We ran DFT-PBE on W3P (I-42m, no. 121) and found that its magnetic moment per atom is 0.00 μB per atom.
We ran DFT-r2SCAN on Zn3Ta2O8 (C2/c, no. 15) and found that its magnetic moment per atom is 0.00 μB per atom.
We ran r2SCAN+U on VMoF6 (R3, no. 146) and found that its magnetic moment per atom is 0.00 μB per atom.
When NaAcO2 (R-3m, no. 166) is calculated with DFT-r2SCAN, the magnetic moment per atom is 0.00 μB per atom.
We ran r2SCAN+U on Mn2Pd5O12 (P2/m, no. 10) and found that its magnetic moment per atom is 0.00 μB per atom.
When MgGaGeN3 (P21) is calculated with DFT-HSE06, the magnetic moment per atom is 0.00 μB per atom.
We ran r2SCAN+rVV10 on AgCaO2 (Cmme) and found that its magnetic moment per atom is 0.00 μB per atom.
We ran r2SCAN+D4 on Sb2AsS2 (C2/m, no. 12) and found that its magnetic moment per atom is 0.00 μB per atom.
When NaNO2 (C2/c) is calculated with DFT-r2SCAN, the magnetic moment per atom is 0.00 μB per atom.
When Ta2O3Cl4 (C2/m, no. 12) is calculated with r2SCAN+D4, the magnetic moment per atom is 0.00 μB per atom.
We ran r2SCAN+rVV10 on Ca2ThBr6 (P3m1, no. 156) and found that its magnetic moment per atom is 0.00 μB per atom.
We ran DFT-r2SCAN on LiGa2 (P4/mmm, no. 123) and found that its magnetic moment per atom is 0.00 μB per atom.
When orthorhombic barium bromide is calculated with r2SCAN+rVV10, the magnetic moment per atom is 0.00 μB per atom.
When Li2GeIrO6 (R3, no. 146) is calculated with DFT-r2SCAN (remark: the magnetic order is undecided), the magnetic moment per atom is 0.00 μB per atom.
We ran DFT-r2SCAN on NaNiTiF7 (Imma) and found that its magnetic moment per atom is 0.00 μB per atom.
When K3TaS4 (I-43m, no. 217) is calculated with r2SCAN+rVV10, the magnetic moment per atom is 0.00 μB per atom.
When Rb2AgFeBr6 (I4/m, no. 87) is calculated with r2SCAN+rVV10, the magnetic moment per atom is 0.00 μB per atom.
When LiHoF4 (Pmma) is calculated with r2SCAN+rVV10 (remark: 4f moments left out), the magnetic moment per atom is 0.00 μB per atom. Experimentally, LiHoF4 (scheelite, I41/a) has a saturation moment per atom of 1.16 μB (4.2 K).
We ran DFT-r2SCAN on zinc germanium nitride (P-42c, no. 112) and found that its magnetic moment per atom is 0.00 μB per atom.
When NaNiSn (P2_1/c, no. 14) is calculated with DFT-r2SCAN, the magnetic moment per atom is 0.00 μB per atom.
We ran HSEsol on Ti3Se3SCl4 (P1, no. 1) and found that its magnetic moment per atom is 0.00 μB per atom.
When Rb3Cu8Se6 (C2/m) is calculated with DFT-r2SCAN, the magnetic moment per atom is 0.00 μB per atom.
When Cs2LiAlSb2 (Ibam, no. 72) is calculated with DFT-PBE, the magnetic moment per atom is 0.00 μB per atom.
When Sr(OH)2·H2O (Pmc21) is calculated with r2SCAN+rVV10, the magnetic moment per atom is 0.00 μB per atom.
We ran DFT-HSE06 on CsBrF2 (P4/mmm) and found that its magnetic moment per atom is 0.00 μB per atom.
We ran DFT-r2SCAN on CuGaO3 (R-3, no. 148) and found that its magnetic moment per atom is 0.00 μB per atom.
When HfGeTe2Se (C2/m) is calculated with r2SCAN+rVV10, the magnetic moment per atom is 0.00 μB per atom.
We ran DFT-r2SCAN on LiCu3S2 (Pn-3m) and found that its magnetic moment per atom is 0.00 μB per atom.
We ran DFT-PBE on zinc chromite (Fd-3m, no. 227) and found that its magnetic moment per atom is 0.00 μB per atom.
When AgBrF (P4/mmm, no. 123) is calculated with optB86b-vdW, the magnetic moment per atom is 0.00 μB per atom.
When K2AgAs (Cmcm, no. 63) is calculated with r2SCAN+rVV10, the magnetic moment per atom is 0.00 μB per atom.
When PdPtSn4 (P4/mmm, no. 123) is calculated with DFT-r2SCAN, the magnetic moment per atom is 0.00 μB per atom.